r2SCAN+rVV10 run on tetragonal BaSnSb2 [I4/mcm, tetragonal] finished: electric field gradient V_zz at Ba = 7.53 ×10²¹ V/m², EFG asymmetry parameter η at the Ba site = 0.00, modulus of the barium nuclear quadrupole coupling e²Qq/h = 43.0 MHz, highest zero-field quadrupole resonance frequency of the Ba nuclei = 21.5 MHz, electric field gradient V_zz at Sn = -0.52 ×10²¹ V/m², EFG asymmetry parameter η at the Sn site = 0.00
r2SCAN run on Sr2Y2Sn2S [I4/mmm] finished: electric field gradient V_zz at Sn = -6.13 ×10²¹ V/m², EFG asymmetry parameter η at the Sn site = 0.00, electric field gradient V_zz at S = 2.80 ×10²¹ V/m², EFG asymmetry parameter η at the S site = 0.00, modulus of the sulfur nuclear quadrupole coupling e²Qq/h = 4.70 MHz, highest zero-field quadrupole resonance frequency of the S nuclei = 2.35 MHz
r2SCAN run on tetragonal BaPd2GaSn [P4/nmm, tetragonal] finished: electric field gradient V_zz at Ba = 1.43 ×10²¹ V/m², EFG asymmetry parameter η at the Ba site = 0.00, modulus of the barium nuclear quadrupole coupling e²Qq/h = 8.18 MHz, highest zero-field quadrupole resonance frequency of the Ba nuclei = 4.09 MHz, electric field gradient V_zz at Ga = -3.39 ×10²¹ V/m², EFG asymmetry parameter η at the Ga site = 0.00
r2SCAN run on monoclinic Rb2Tl2RhO6 [C2/m, monoclinic] finished: electric field gradient V_zz at Rb = -10.0 ×10²¹ V/m², EFG asymmetry parameter η at the Rb site = 0.14, modulus of the rubidium nuclear quadrupole coupling e²Qq/h = 32.4 MHz, highest zero-field quadrupole resonance frequency of the Rb nuclei = 16.2 MHz, electric field gradient V_zz at Tl = 19.9 ×10²¹ V/m², EFG asymmetry parameter η at the Tl site = 0.00
r2SCAN+U+rVV10 run on monoclinic SrAgFe2Cl8 [C2/m, monoclinic] finished: electric field gradient V_zz at Sr = -3.81 ×10²¹ V/m², EFG asymmetry parameter η at the Sr site = 0.30, modulus of the strontium nuclear quadrupole coupling e²Qq/h = 28.1 MHz, highest zero-field quadrupole resonance frequency of the Sr nuclei = 4.65 MHz
r2SCAN run on BaSr2Ag2 [P4/mbm] finished: electric field gradient V_zz at Ba = 3.31 ×10²¹ V/m², EFG asymmetry parameter η at the Ba site = 0.00, modulus of the barium nuclear quadrupole coupling e²Qq/h = 18.9 MHz, highest zero-field quadrupole resonance frequency of the Ba nuclei = 9.45 MHz, electric field gradient V_zz at Sr = 3.65 ×10²¹ V/m², EFG asymmetry parameter η at the Sr site = 0.01
r2SCAN+rVV10 run on C4H5LiO2 [C2/c] finished: electric field gradient V_zz at Li = 0.097 ×10²¹ V/m², EFG asymmetry parameter η at the Li site = 0.29, modulus of the lithium nuclear quadrupole coupling e²Qq/h = 0.094 MHz, highest zero-field quadrupole resonance frequency of the Li nuclei = 0.048 MHz
r2SCAN run on Sc4ZrIn5 [P4/mmm] finished: electric field gradient V_zz at Zr = 5.16 ×10²¹ V/m², EFG asymmetry parameter η at the Zr site = 0.00, modulus of the zirconium nuclear quadrupole coupling e²Qq/h = 22.0 MHz, highest zero-field quadrupole resonance frequency of the Zr nuclei = 6.59 MHz
r2SCAN run on NaLi3Ti2O6 [C2/m] finished: electric field gradient V_zz at Na = 0.77 ×10²¹ V/m², EFG asymmetry parameter η at the Na site = 0.80, modulus of the sodium nuclear quadrupole coupling e²Qq/h = 1.94 MHz, highest zero-field quadrupole resonance frequency of the Na nuclei = 1.07 MHz, electric field gradient V_zz at Ti = 1.50 ×10²¹ V/m², EFG asymmetry parameter η at the Ti site = 0.22
r2SCAN run on V6W5Ge [Immm] finished: electric field gradient V_zz at Ge = 1.65 ×10²¹ V/m², EFG asymmetry parameter η at the Ge site = 0.62, modulus of the germanium nuclear quadrupole coupling e²Qq/h = 7.80 MHz, highest zero-field quadrupole resonance frequency of the Ge nuclei = 1.26 MHz
r2SCAN+rVV10 run on monoclinic KHg2F6 [C2/m, monoclinic] finished: electric field gradient V_zz at K = 1.98 ×10²¹ V/m², EFG asymmetry parameter η at the K site = 0.41, modulus of the potassium nuclear quadrupole coupling e²Qq/h = 2.89 MHz, highest zero-field quadrupole resonance frequency of the K nuclei = 1.49 MHz
r2SCAN run on tetragonal BaMg2AgGe [I4mm, tetragonal] finished: electric field gradient V_zz at Ba = 8.03 ×10²¹ V/m², EFG asymmetry parameter η at the Ba site = 0.00, modulus of the barium nuclear quadrupole coupling e²Qq/h = 45.8 MHz, highest zero-field quadrupole resonance frequency of the Ba nuclei = 22.9 MHz, electric field gradient V_zz at Mg = 0.81 ×10²¹ V/m², EFG asymmetry parameter η at the Mg site = 0.76
r2SCAN run on rhombohedral SrRh12B6 [R-3m, rhombohedral] finished: electric field gradient V_zz at Sr = -1.84 ×10²¹ V/m², EFG asymmetry parameter η at the Sr site = 0.00, modulus of the strontium nuclear quadrupole coupling e²Qq/h = 13.6 MHz, highest zero-field quadrupole resonance frequency of the Sr nuclei = 2.27 MHz, electric field gradient V_zz at B = 0.57 ×10²¹ V/m², EFG asymmetry parameter η at the B site = 0.75
r2SCAN run on cubic SrLa3Ni [Pm-3m, cubic] finished: electric field gradient V_zz at Sr = 0.00 ×10²¹ V/m², electric field gradient V_zz at La = -8.96 ×10²¹ V/m², EFG asymmetry parameter η at the La site = 0.00, modulus of the lanthanum nuclear quadrupole coupling e²Qq/h = 44.6 MHz, highest zero-field quadrupole resonance frequency of the La nuclei = 9.57 MHz, electric field gradient V_zz at Ni = 0.00 ×10²¹ V/m²
r2SCAN run on rhombohedral AgTaWO6 [R3, rhombohedral] finished: electric field gradient V_zz at W = 5.38 ×10²¹ V/m², EFG asymmetry parameter η at the W site = 0.00
r2SCAN run on tetragonal NbW5Mo4 [P4/mmm, tetragonal] finished: electric field gradient V_zz at Nb = 2.15 ×10²¹ V/m², EFG asymmetry parameter η at the Nb site = 0.00, modulus of the niobium nuclear quadrupole coupling e²Qq/h = 16.7 MHz, highest zero-field quadrupole resonance frequency of the Nb nuclei = 2.78 MHz
r2SCAN+rVV10 run on RbTlGeS3 [C2/m] finished: electric field gradient V_zz at Rb = 3.08 ×10²¹ V/m², EFG asymmetry parameter η at the Rb site = 0.19, modulus of the rubidium nuclear quadrupole coupling e²Qq/h = 9.96 MHz, highest zero-field quadrupole resonance frequency of the Rb nuclei = 5.01 MHz, electric field gradient V_zz at Tl = -11.7 ×10²¹ V/m², EFG asymmetry parameter η at the Tl site = 0.24
r2SCAN+rVV10 run on tetragonal CsYS4 [P4/nbm, tetragonal] finished: electric field gradient V_zz at S = 25.7 ×10²¹ V/m², EFG asymmetry parameter η at the S site = 0.05, modulus of the sulfur nuclear quadrupole coupling e²Qq/h = 43.2 MHz, highest zero-field quadrupole resonance frequency of the S nuclei = 21.6 MHz
r2SCAN run on tetragonal YTi2In4 [I4/mmm, tetragonal] finished: electric field gradient V_zz at Y = 6.55 ×10²¹ V/m², EFG asymmetry parameter η at the Y site = 0.00, electric field gradient V_zz at Ti = -2.40 ×10²¹ V/m², EFG asymmetry parameter η at the Ti site = 0.00, modulus of the titanium nuclear quadrupole coupling e²Qq/h = 14.3 MHz, highest zero-field quadrupole resonance frequency of the Ti nuclei = 3.07 MHz
r2SCAN run on rhombohedral Li2BaCd2Ge2 [R-3m, rhombohedral] finished: electric field gradient V_zz at Li = -0.05 ×10²¹ V/m², EFG asymmetry parameter η at the Li site = 0.00, modulus of the lithium nuclear quadrupole coupling e²Qq/h = 0.048 MHz, highest zero-field quadrupole resonance frequency of the Li nuclei = 0.024 MHz, electric field gradient V_zz at Ba = -0.97 ×10²¹ V/m², EFG asymmetry parameter η at the Ba site = 0.00
r2SCAN run on Sr3Rh3Sn [Cmcm] finished: electric field gradient V_zz at Sn = 17.8 ×10²¹ V/m², EFG asymmetry parameter η at the Sn site = 0.41
r2SCAN run on RhCu [R-3m] finished: electric field gradient V_zz at Rh = -3.24 ×10²¹ V/m², EFG asymmetry parameter η at the Rh site = 0.00, electric field gradient V_zz at Cu = -0.69 ×10²¹ V/m², EFG asymmetry parameter η at the Cu site = 0.00, modulus of the copper nuclear quadrupole coupling e²Qq/h = 3.70 MHz, highest zero-field quadrupole resonance frequency of the Cu nuclei = 1.85 MHz
r2SCAN run on monoclinic Ba2Ni2Sb2N [C2/m, monoclinic] finished: electric field gradient V_zz at Ba = 4.60 ×10²¹ V/m², EFG asymmetry parameter η at the Ba site = 0.85, modulus of the barium nuclear quadrupole coupling e²Qq/h = 26.3 MHz, highest zero-field quadrupole resonance frequency of the Ba nuclei = 14.6 MHz, electric field gradient V_zz at Ni = 1.72 ×10²¹ V/m², EFG asymmetry parameter η at the Ni site = 0.30
r2SCAN run on rhombohedral Li4Ho3YS8 [R-3m, rhombohedral] finished: electric field gradient V_zz at Y = 1.07 ×10²¹ V/m², EFG asymmetry parameter η at the Y site = 0.00